First-principles data

Ti3NbN4 in Pm-3m was studied in r²SCAN, where its unit cell volume equals 78.72 Å³ and its number of atoms in the cell equals 8.
La3Rh2Cu2Ge4 in Immm was studied in r²SCAN, where its cell volume equals 446.4 Å³ and its number of atoms in the cell equals 22.
Within HSE, CaZr(BO3)2 in R-3 is found to have a volume of the conventional unit cell (hexagonal axes) of 341.4 Å³, a number of atoms in the cell of 30 and a volume per atom of 11.38 Å³.
Within r²SCAN+rVV10, Ag3Au2In5Se10 in P1 is found to have a cell volume of 542.0 Å³ and a number of formula units Z of 1.
B20 RuSi was studied in GGA-PBE, where its unit cell volume equals 106.2 Å³, its number of formula units Z equals 4 and its volume per atom equals 13.27 Å³.
WPd4 in I4/m was studied in GGA-PBEsol, where its cell volume V (10 atoms) equals 145.3 Å³ and its volume per atom equals 14.53 Å³.
BaMg(SO4)2 in C2/m was studied in GGA-PBE, where its unit cell volume equals 352.1 Å³ and its number of formula units Z equals 2.
Within r²SCAN, Zr35Ti36IrAl36 in R-3m is found to have a volume of the conventional unit cell (hexagonal axes) of 5962 Å³ and a number of atoms in the cell of 324.
Tm2TiO5 in Pnma was studied in r²SCAN, where its unit cell volume equals 409.6 Å³, its number of atoms in the cell equals 32 and its volume per atom equals 12.80 Å³.
Fe4Pt3Pd in Pmmm was studied in MACE-MPA-0 (machine-learned potential), where its cell volume V (Z = 1) equals 112.6 Å³.
TiPtNi2 in P4/mmm was studied in LAK, where its unit-cell volume (Z = 1) equals 52.79 Å³.
ordered Mg0.75Zn0.25O in P4/mmm was studied in PBE+D4, where its conventional cell volume (8 atoms) equals 76.31 Å³.
Within r²SCAN, TaFe2AlC2 in P6_3/mmc is found to have a cell volume V of 132.2 Å³ and a number of formula units Z of 2.
Na3CuC4 in I-4m2 was studied in r²SCAN, where its unit cell volume (16 atoms) equals 271.2 Å³ and its volume per atom equals 16.95 Å³.
Within HSE03+SOC, AgCuZnSiSe4 in I-4 is found to have a unit cell volume (Z = 2) of 368.0 Å³.
FrBi4F13 in I-4 was studied in r²SCAN, where its cell volume V equals 580.7 Å³ and its number of formula units Z equals 2.